DFT (r2SCAN) predicts that the Ta-W compound TaW (#227) has a cell volume (16 atoms) of 268.1 Å³. PET-OMat-S+D3(BJ) (machine-learned potential) gives PtS2Cl6 (#2) a conventional cell volume (9 atoms) of 226.8 Å³. DFT (r2SCAN) predicts that francium rubidium bromide (Fr4RbBr5) (#71) has a volume of the unit cell of 1000 Å³, a number of formula units Z of 2 and a volume per atom of 50.01 Å³. PET-MAD-S 1.6 (machine-learned potential) gives tantalum molybdenum nitride (TaMoN2) (#25) a volume of the unit cell (Z = 1) of 41.74 Å³ and a volume per atom of 10.43 Å³. DFT (LDA) gives rock-salt magnesium oxide a cell volume of 73.39 Å³ and a number of atoms in the cell of 8. WC predicts that NiLiAs (F-43m) has a volume of the conventional unit cell (Z = 4) of 167.8 Å³. MACE-MPA-0 (machine-learned potential) gives rubidium lithium tantalum oxide (RbLiTa2O6) (#155) a unit-cell volume (hexagonal axes) of 383.7 Å³ and a number of formula units Z of 3. DFT (r2SCAN) gives Ta3SbN4O4 (Cm) a unit cell volume of 325.8 Å³ and a number of formula units Z of 2.